Formula	Theory	Volume of the unit cell (Z = 1) [Å³]
cubic CaCsBr3	r2SCAN	186.0